At the BEEF-vdW level, AlCrH6 (R-3) shows a volume of the conventional unit cell (hexagonal axes, 24 atoms) of 219.5 Å³ and a volume per atom of 9.144 Å³.
According to r²SCAN, Mn2Co4InSb (P4/mmm) has a conventional cell volume of 105.5 Å³ and a number of atoms in the cell of 8.
According to PBE, Ge3S2Te (P-3m1) has a unit cell volume of 133.9 Å³ and a number of atoms in the cell of 6.
At the r2SCAN+D4 level, H2Si2O3 (C2) shows a volume of the conventional unit cell (Z = 4) of 341.3 Å³ and a volume per atom of 12.19 Å³.